r2SCAN predicts that YPS (Pnma) has a volume of 20 Å3/atom. r2SCAN with HSE06 band edges predicts that a substitutional F impurity at the O site in monoclinic BaSi₂O₅ (8f site at (0.23, 0.01, 0.91), most favorable growth conditions for the defect) has a formation energy (EF = Eg/2) of -0.06 eV. r2SCAN predicts that Ti6Ir7Ga16 (Fm-3m) has an ε2^inter(0.5 eV) of 61, an ε2^inter(0.75 eV) of 39, an ε2^inter(1 eV) of 26, an ε2^inter(1.25 eV) of 21, an ε2^inter(1.5 eV) of 26 and an ε2^inter(2 eV) of 27. r2SCAN gives Al on Si's site next to N on O's site in Si2N2O (Cmc21) an association energy for Al(Si)⁰ + N(O)⁰ -> (Al(Si)–N(O))⁰ (positive if bound) of 0.21 eV, an association energy for Al(Si)¹⁻ + N(O)⁰ -> (Al(Si)–N(O))¹⁻ (positive if bound) of -0.33 eV and an association energy for Al(Si)¹⁻ + N(O)¹⁻ -> (Al(Si)–N(O))²⁻ (positive if bound) of -1.68 eV. PBEsol gives a neutral Ag vacancy in Ag₄BiSb (F4̄3m) (24-atom host supercell) an electronic DOS in a window of about ±0.4 eV centered on the Fermi energy of 0.387 states/eV per atom. r2SCAN gives the (101) surface of YNi2B2C (I4/mmm) (ending in half a plane of Y over Ni) a surface formation energy of 2.1 J/m2. r2SCAN gives EuTaO₄ (C2/c) (absolute temperature 600 K) a phononic part of the thermal conductivity for heat flow along the crystallographic a axis of 3.3 W/(m K), a lattice contribution to the b-axis thermal conductivity of 2.5 W/(m K) and a lattice thermal conductivity along the c axis of 3.4 W/(m K). r2SCAN with HSE06 band edges predicts that a native P interstitial in CuPt-ordered GaAs₀.₅P₀.₅ (under the most favorable growth conditions for the defect) has an energy of formation for net charge +1 with the electron chemical potential at the VBM of 3.04 eV, an energy of formation for net charge 0 with the electron chemical potential at the VBM of 3.70 eV and an energy of formation for net charge -1 with the electron chemical potential at the VBM of 4.72 eV. r2SCAN+rVV10 predicts that YPoI (Pmmn) has a 4d orbital population per Y atom (occupied states) of 1.8, a 6p orbital population per Po atom (occupied states) of 4.5, a mean energy of the filled polonium 6p states measured from the valence band edge of -1.86 eV, a 5p orbital population per I atom (occupied states) of 5.3 and a mean energy of the filled iodine 5p states measured from the valence band edge of -2.63 eV. r2SCAN predicts that BaPd₂In₂ (C2/m) has a magnitude of the Pd quadrupole coupling constant of 155 MHz, a max. NQR freq. (Pd) of 44.3 MHz, a zz component of the In electric-field-gradient tensor in its principal axis system of 5.38 ×10²¹ V/m², an EFG asymmetry parameter η at the In site of 0.04, a magnitude of the In quadrupole coupling constant of 100 MHz and a max. NQR freq. (In) of 16.7 MHz. r2SCAN+U and HSE06 gives FeTi₃Sn₂(PO₄)₆ (P1) a static dielectric constant κ of 13. HSE06 predicts that a substitutional Ni impurity at the As site in CsAsSe₂ (Pbca) has a (1+/0) thermodynamic transition level above the valence band edge of 0.01 eV, a (1+/0) thermodynamic transition level below the conduction band edge of 1.99 eV, a (0/1−) thermodynamic transition level above the valence band edge of 0.28 eV and a (0/1−) thermodynamic transition level below the conduction band edge of 1.73 eV. r2SCAN predicts that SrRu₂Ga₂C (P4/mmm) has a zz component of the Sr electric-field-gradient tensor in its principal axis system of -4.18 ×10²¹ V/m², an EFG asymmetry parameter η at the Sr site of 0.00, a magnitude of the Sr quadrupole coupling constant of 30.9 MHz, a max. NQR freq. (Sr) of 5.14 MHz, a zz component of the Ru electric-field-gradient tensor in its principal axis system of -4.72 ×10²¹ V/m² and an EFG asymmetry parameter η at the Ru site of 0.70. r2SCAN predicts that Sm₂MgIrO₆ (P2₁/c) has a total mag. moment w/o 4f contribution of 0.00 μB per formula unit. HSE06 predicts that a neutral Zn vacancy (site 2 of 3) in CaMg₂Zn₉ (C2/m) (36-atom host supercell) has an electronic DOS in a window of about ±0.4 eV centered on the Fermi energy of 0.246 states/eV per atom. r2SCAN gives ErNiSi3 (Cmmm) a CIELAB lightness of 76, a CIELAB red-green coordinate a* of 0.00, a CIELAB b* of 0.00 and a chroma in the CIE L*a*b* colour space of 0.00.